r2SCAN shifted to the HSE06 gap predicts that Cu2 Ge1 Ni1 S4 [C2] has a static index of refraction (electronic only) of 3.41, an electronic contribution to the dielectric constant of 11.6, a refractive index at 589 nm of 2.85, a long-wavelength birefringence of 0.070, a Δn(589 nm) of 0.152 and a photon energy at which the direct absorption coefficient reaches 1 μm⁻¹ of 1.44 eV.
r2SCAN gives Ruddlesden-Popper Sr2ZrO4 [I4/mmm] an energy spacing of the two uppermost valence bands of 0.27 eV.
r2SCAN+U predicts that Bi1 O5 Sr1 V1 [P-1] has a net magnetic moment μ of 0.00 Bohr magnetons per atom.
r2SCAN gives Ge1 Hf1 Ni2 [P6_3/mmc] a density of states at the Fermi energy of 0.73 per eV per atom.
r2SCAN gives F6 Pd1 Ru1 [R-3] (+0.5% biaxial strain in the (0001) plane) a lowest optical-branch frequency at the BZ center (negative for an imaginary mode) of -857.3 cm-1.
r2SCAN gives O9 Pt1 V3 [C2/c] a (ρλ)_max (worst transport axis) of 178 ×10⁻¹⁶ Ω m² and a charge-current spin polarization Pj of 64 %.
r2SCAN with HSE06 band edges gives La_i in orthorhombic La2TiO5 (remark: further charges may be stable) a trap level Et − Ev (2+/3+) of 3.82 eV, a trap depth Ec − Et (2+/3+) of 1.30 eV, a trap level Et − Ev (+/2+) of 3.95 eV and a trap depth Ec − Et (+/2+) of 1.17 eV.
r2SCAN gives Mo4 Pt1 [R-3m] a volumetric mass density of 12.31 g/cm3, a mean nearest-neighbour (NN) spacing of 2.597 angstrom, a cell length a of 4.469 angstrom, a unit cell dimension c of 13.54 angstrom and an average Mo-site bond length (14 nearest neighbors) of 2.912 angstrom.
r2SCAN with spin–orbit coupling predicts that CuInZrSeS2 [Cmcm] (remark: The undoped crystal's own electrons and holes change the coefficient by 10 μV/K or more up to 10¹⁸ per cm³ at 600 K and up to 10¹⁹ at 900 K, and the second set's often at heavier doping and lower temperature too. Those values hang on the gap, and on giving electrons and holes the same relaxation time. r2SCAN usually makes a gap too narrow) has a thermoelectric power of the undoped crystal at 600 K of -48 μV K⁻¹ and a thermoelectric power of the undoped crystal at 900 K of -42 μV K⁻¹.
r2SCAN gives Ag1 Ga1 Mg2 S4 [I-42m] a phonon cutoff frequency of 410 cm-1, a highest longitudinal-optic mode frequency at the Brillouin zone centre of 410 cm-1, a centroid of the phonon DOS of 222 cm-1, a TD derived from the average phonon frequency of 426 K, a width of the widest forbidden frequency range between phonon bands of 0 cm-1 and a vibrational energy at 0 K of 41.3 meV/atom.
MACE-MPA-0 (machine-learned potential) predicts that Mg4 Sn1 Te5 [I4/mmm] has an elastic constant C44 of 20.87 GPa, a VRH Poisson's ratio of 0.250, a longitudinal wave velocity of the polycrystalline aggregate of 3.742 km s⁻¹, a transverse wave speed cT in a polycrystalline solid of 2.160 km s⁻¹ and an elastic Debye temperature θD of 234.9 K.
r2SCAN+rVV10 gives FeTaTe4 [Pmn21] a minimum iron–tellurium bond distance d_min of 2.62 angstrom and a minimum tantalum–tellurium bond distance d_min of 2.67 angstrom.
r2SCAN+rVV10 predicts that C17H10F6N2NiOS2 [P-1] has a formation energy relative to the convex hull of 311 meV/atom, a crystal binding energy relative to isolated atoms of 5.10 eV/atom and a volumetric mass density of 1.92 g/cm3.
PBEsol predicts that LaGaSe2 [Pmn21] has a median optical excitation energy of 3.586 eV and a harmonic mean of the directional hole effective masses of 0.296 mₑ.
LDA gives a sheet of TiCl2 [R3m] (2 layers) a CBM effective mass of 1.46 mₑ.
r2SCAN+rVV10 predicts that C2H6O6S2Zn [Cc] has an elastic tensor component C46 of -0.9 GPa.